rhombohedral Fr2VI6 (R-3m) was studied in HSE06, where its sizes of the largest moments within atomic spheres (V) equals 1.31 μB.
Within r²SCAN, ZrNbC2 (R-3m) is found to have an electrons per atom (filled shells, Zr 4d) of 2.8, an electrons per atom (filled shells, Nb 4d) of 3.8, an electrons per atom (filled shells, C 2p) of 3.3 and a band centre from the Fermi level (filled shells, C 2p) of -3.73 eV.
Within r²SCAN, tetragonal Fe2Ni (I4/mmm) is found to have a magnetisation μ0M in r2SCAN of 2.13 T.
Within r²SCAN, orthorhombic gold(III) oxide (Fdd2) (remark: signs depend on the cell's orientation) is found to have an ions' part of the Pockels coefficient (r33) of 0.51 pm/V, an ions' part of the Pockels coefficient (r23) of 0.41 pm/V, an ions' part of the Pockels coefficient (r42) of -0.06 pm/V, an ions' part of the Pockels coefficient (r51) of 0.72 pm/V and an ions' part of the Pockels coefficient (r13) of 0.30 pm/V.
rhombohedral KLi2Sb (R3m) was studied in M08-HX, where its theoretical band gap equals 2.32 eV.
orthorhombic ScNiRh (Imma) was studied in r²SCAN, where its interband ε2 (3 eV) equals 12 and its interband ε2 (5 eV) equals 8.3.
Within r²SCAN, YCrOTe2 (C2/m) is found to have a plasma frequency of 1.94 eV, a rms Fermi velocity of 3.66 ×10⁵ m/s, a resistivity times mean free path of 51.3 ×10⁻¹⁶ Ω m², a lowest plasma frequency of 1.40 eV, a highest plasma frequency of 2.37 eV and a resistivity times mean free path along best axis of 38.1 ×10⁻¹⁶ Ω m².
Within r²SCAN, Hf3W3Ge2Si (P-62m) is found to have a lowest optical phonon at the zone centre (negative if imaginary) of 81.53 cm⁻¹.
Within r²SCAN, tetragonal Cs2BaSrTe2F2 (P4mm) (P = 4.5 GPa) is found to have a theoretical smallest direct gap of 1.375 eV.
Within r2SCAN+rVV10, orthorhombic K2NaOCl (Amm2) is found to have a nearest neighbours (Na–O) of 2.18 Å, a nearest neighbours (K–O) of 2.60 Å and a nearest neighbours (K–Cl) of 3.39 Å.
tetragonal Zr2Nb2Ta4SiGe3 (I4mm) was studied in r²SCAN, where its theoretical band gap equals 0.00 eV.
Within r2SCAN+U, YCu3Ni4O12 (Im-3) is found to have a field gradient's asymmetry (Ni) of 0.00, a quadrupole coupling size (Ni) of 5.65 MHz, a highest NQR line (Ni) of 2.83 MHz, a field gradient Vzz (O) of -13.5 ×10²¹ V/m², a field gradient's asymmetry (O) of 0.11 and a quadrupole coupling size (O) of 8.38 MHz.
monoclinic Li4Ni3Sb(PO4)4 (Pm) was studied in r2SCAN+U, where its volume equals 10.7 Å³ per atom.
Within r²SCAN, Ca2Pd4GeAs3 (P-4m2) is found to have a permittivity at 633 nm (ε1) of -8.8 and a permittivity at 633 nm (ε2) of 9.6.
hexagonal Ta2Mn3Si (P6_3/mmc) was studied in r²SCAN, where its volume equals 13.5 Å³ per atom.
tetragonal Hf2Zn2Al (P4/mbm) was studied in r²SCAN, where its resistivity times mean free path along worst axis equals 22.9 ×10⁻¹⁶ Ω m².
Within r2SCAN+rVV10, Ni3B(001) [Pnma]/Ba3P14(010) [P2_1/c] is found to have a shortest distance across of 2.05 Å and an interface dipole of 0.07 eV.
tetragonal TiPt4Al3 (P4/mmm) was studied in mBEEF, where its density of states within about 0.2 eV of the Fermi level equals 0.442 states/eV per atom.
amorphous Si22.3La6.2Ti3.8Zr2.1O65.6 was studied in r2SCAN+rVV10 (remark: a learned potential made the glass; this method failed its lab check; its conductivities tend to be low), where its Allen-Feldman thermal conductivity at 300 K equals 0.705 W/(m K) and its thermal diffusivity at 300 K equals 0.370 mm²/s.
rhombohedral Co3Al2Se6 (R3) was studied in PBEsol, where its formation energy equals -0.31 eV per atom.
Hf2CS MAX phase (P6_3/mmc) was studied in r²SCAN, where its bulk modulus equals 184 GPa.
tetragonal Hf4PtPd (P4/mmm) was studied in PBEsol (remark: without LO-TO splitting), where its highest zone-center phonon equals 177 cm⁻¹.
orthorhombic CuAu4Sn (Pmmm) was studied in r²SCAN, where its resistivity times mean free path along worst axis equals 12.9 ×10⁻¹⁶ Ω m².
Tl2SrFeBr6 (P-1) was studied in r2SCAN+U+rVV10, where its electron effective mass equals 29.00 electron masses.
orthorhombic La2YIrO7 (Ama2) was studied in r²SCAN, where its density equals 7.272 g/cm³, its mean distance to the nearest neighbour equals 2.107 Å, its lattice constant a equals 7.582 Å, its lattice constant b equals 7.456 Å, its lattice constant c equals 10.84 Å and its mean distance from La to its 4 nearest neighbours equals 2.406 Å.
Within r²SCAN, rhombohedral CuGeSbSe (R3m) (in the CuGeAsSe lattice) is found to have a mean distance to the nearest neighbour of 2.362 Å and a mean distance from the Sb site to its 4 nearest neighbours of 2.548 Å.
monoclinic Mg2Zn2STe2Se (Pm) (in the Cd2Zn2STe2Se lattice) was studied in PBEsol, where its lowest optical phonon at the zone centre (negative if imaginary) equals 40.84 cm⁻¹.
orthorhombic Nd3RuO7 (Amm2) was studied in HSE06 (remark: 4f levels left out), where its theoretical least direct gap equals 2.53 eV.
Within LDA, monoclinic CuHgTlTe3 (Cm) (remark: without LO-TO splitting) is found to have a highest zone-center phonon of 191 cm⁻¹.
Interstitial H in Be(H2PO2)2 (P41212) (in equilibrium with the phases into which the crystal would decompose) was studied in r2SCAN+rVV10 with HSE06 band edges, where its formation energy with Fermi level in mid gap equals 1.57 eV.
Within r2SCAN+SOC, monoclinic CsBeAs (C2/m) is found to have a valence spin splitting of 0.00 meV, a valence spin splitting coefficient α of 0.00 eV Å, a conduction spin splitting of 0.00 meV and a conduction spin splitting coefficient α of 0.00 eV Å.
Within r²SCAN, monoclinic V5W2Mo4 (C2/m) is found to have a states at the Fermi level per eV per atom of its element (V 3d) of 0.86, a states at the Fermi level per eV per atom of its element (W 5d) of 0.35 and a states at the Fermi level per eV per atom of its element (Mo 4d) of 0.36.